First-principles data

Q: What does HSEsol give for Ag7Al7BeCaTe16 [P2]?
A: The unit cell volume is 960.3 Å³, the number of atoms in the cell is 32 and the volume per atom is 30.01 Å³.